* Sr3Au4Sn4 (Immm), gap: HSE06, wavelength: 365, period: 100, width: 30, height: 150: an index that was given by hand (remark: with an index that was given by hand) WGP ER (λ = 365 nm) 25.4 dB, wire-grid transmission for the passed polarisation at 365 nm 65 %, refractive index n of the film at 365 nm 2.31, Im(ñ) of the film at 365 nm 2.35
* Mn2CoSn3 (Cmmm): Meep, on r²SCAN WGP ER (λ = 365 nm) 23.7 dB, wire-grid transmission for the passed polarisation at 365 nm 65 %
* IrSi2 (Cmce): Meep, on r²SCAN WGP ER (λ = 365 nm) 33.3 dB, wire-grid transmission for the passed polarisation at 365 nm 64 %